First-principles data

- CsB₃S₅ [P1]: HSE06 hybrid DFT calculated electronic band gap 3.5 eV
- CsCuPTe₂Se [P2₁/c]: HSE06 hybrid DFT calculated electronic band gap 2.0 eV
- Mo3Rh2Cu3 [Amm2]: HSE06 hybrid DFT calculated electronic band gap 0.0 eV
- MnTa₂Se₄ [C2/m]: r2SCAN meta-GGA calculated electronic band gap 0.0 eV
- NbIr₃ [P6₃/mmc]: DFT (PBEsol) calculated electronic band gap 0.0 eV
- W₃Mo₄ [Fmm2], +1.6% uniaxial strain along [001], other dimensions held: DFT (PBEsol) calculated electronic band gap 0.0 eV
- LaRh₃In₂ [P6/mmm]: r2SCAN meta-GGA calculated electronic band gap 0.0 eV
- SiS₂ [P4₂/nmc]: HSE06 hybrid DFT calculated electronic band gap 2.7 eV
- Pt₄In₃Tl [Fmmm]: rev-vdW-DF2 calculated electronic band gap 0.0 eV
- TmIrTe [F4̄3m]: r2SCAN+rVV10 (remark: 4f levels left out) calculated electronic band gap 0.0 eV
- Hf₂Fe₂Ir₂GaAl [P4̄m2]: r2SCAN meta-GGA calculated electronic band gap 0.3 eV
- RbCuCl₃ [C2/c]: r2SCAN+U+rVV10 calculated electronic band gap 1.3 eV
- NdCuW₂O₈ [P1̄]: HSE06 hybrid DFT (remark: 4f levels left out) calculated electronic band gap 2.5 eV
- NbWMn₄ [P3̄m1], +3% biaxial strain in the (0001) plane: DFT (PBEsol) calculated electronic band gap 0.0 eV
- Hg₃CrO₄S₂ [P2₁/c]: r2SCAN meta-GGA calculated electronic band gap 2.4 eV
- Co₂AgSn₄ [R3̄m]: HSE06 hybrid DFT calculated electronic band gap 0.0 eV
- La₄SnSbTe₂ [P2/m]: HSE06 hybrid DFT calculated electronic band gap 0.0 eV
- InSbTe₂ [R3̄m], (101̄0)-oriented surface, 7.7 Å film: HSE06 hybrid DFT calculated electronic band gap 0.6 eV
- Li₂SrHfF₈ [I4̄]: HSE06 hybrid DFT calculated electronic band gap 9.5 eV
- AgIn₂AsS₂ [I4̄m2]: r2SCAN+rVV10 calculated electronic band gap 0.2 eV
- LiTa₃O₈ [Cm]: DD-r2SCANH calculated electronic band gap 5.4 eV
- InGa2AlAs4 [Amm2]: DD-r2SCANH calculated electronic band gap 1.3 eV
- Sn₄TiS₄Se₆ [P3m1], at 4 GPa: CAM-B3LYP calculated electronic band gap 3.1 eV
- SrGaPO [P3m1], on the lattice of BaGaPO: B1WC calculated electronic band gap 2.3 eV
- Ga₇N₃SbAs₃ [R3]: HSE06 hybrid DFT calculated electronic band gap 1.0 eV
- MgSn2HgTe4 [P2/m]: LDA (VWN) calculated electronic band gap 0.0 eV
- NbMoCr₃C₂ [Cm], +1% uniaxial strain along [001]: HSEsol calculated electronic band gap 0.0 eV
- SrPdAuAs₂, (100) film, about 9 Å thick (on the ordered crystal's own axes), with Cd for the outermost Au: HISS+SOC calculated electronic band gap 0.0 eV
- CaZnSi₂O₆ clinopyroxene: DD-r2SCANH with spin-orbit coupling calculated electronic band gap 8.1 eV
- Hf2ON2 [P1]: HSE06 hybrid DFT calculated electronic band gap 3.1 eV
- C₈H₇IO₂Ru [P1̄]: HSE06 hybrid DFT calculated electronic band gap 3.4 eV
- KBa₂IO₆ [R3̄]: HSE06 hybrid DFT calculated electronic band gap 4.8 eV